Calculated properties

Compound	Space group	Functional	Result	expt.
Rb2Hg3S4	#72	r2SCAN+rVV10 with independent particles and HSE06's gap, at long wavelengths	independent-particle birefringence Δn in the long-wavelength limit 0.146; independent-particle refractive index in the long-wavelength limit 2.29	-
rock-salt barium monoxide	-	r2SCAN with independent particles and G0W0's gap, at long wavelengths	independent-particle birefringence Δn in the long-wavelength limit 0.000; independent-particle refractive index in the long-wavelength limit 1.88	refractive index 1.98 (at 589 nm, made by fusion)
Li2CaTeI2	#139	r2SCAN+rVV10 with independent particles and HSE06's gap, at long wavelengths	independent-particle birefringence Δn in the long-wavelength limit 0.049; independent-particle refractive index in the long-wavelength limit 2.13	-
Ba15Be4O12Te7	#164	r2SCAN with independent particles and HSE06's gap, at long wavelengths	independent-particle birefringence Δn in the long-wavelength limit 0.165; independent-particle refractive index in the long-wavelength limit 2.08	-
yttrium pentaphosphide	#11	r2SCAN with independent particles and G0W0's gap, at long wavelengths	independent-particle birefringence Δn in the long-wavelength limit 0.153; independent-particle refractive index in the long-wavelength limit 3.28	-
CsMoAsO6	#78	r2SCAN with independent particles and HSE06's gap, at long wavelengths	independent-particle birefringence Δn in the long-wavelength limit 0.027; independent-particle refractive index in the long-wavelength limit 2.23	-
chalcopyrite zinc tin arsenide	-	r2SCAN+rVV10 with independent particles and HSE06's gap, at long wavelengths	independent-particle birefringence Δn in the long-wavelength limit 0.028; independent-particle refractive index in the long-wavelength limit 3.52	-
CsBr2Cl	Pnma	r2SCAN+rVV10 with independent particles and HSE06's gap, at long wavelengths	independent-particle birefringence Δn in the long-wavelength limit 0.582; independent-particle refractive index in the long-wavelength limit 1.97	-
Nb3TeCl7	#164	r2SCAN+rVV10 with independent particles and HSE06's gap, at long wavelengths	independent-particle birefringence Δn in the long-wavelength limit 0.382; independent-particle refractive index in the long-wavelength limit 2.58	-
BaGe2S5	#227	r2SCAN+rVV10 with independent particles and HSE06's gap, at long wavelengths	independent-particle birefringence Δn in the long-wavelength limit 0.000	-
K4HgP2	#166	r2SCAN+rVV10 with independent particles and r2SCAN+rVV10's gap, at long wavelengths	independent-particle birefringence Δn in the long-wavelength limit 0.784; independent-particle refractive index in the long-wavelength limit 2.37	-
RbSbO2	C2/c	r2SCAN with independent particles and HSE06's gap, at long wavelengths	independent-particle birefringence Δn in the long-wavelength limit 0.159; independent-particle refractive index in the long-wavelength limit 1.87	-
K4SeS	#141	r2SCAN with independent particles and HSE06's gap, at long wavelengths	independent-particle birefringence Δn in the long-wavelength limit 0.000; independent-particle refractive index in the long-wavelength limit 1.78	-
KAgMg2F6	#123	r2SCAN with independent particles and HSE06's gap, at long wavelengths	independent-particle birefringence Δn in the long-wavelength limit 0.002; independent-particle refractive index in the long-wavelength limit 1.48	-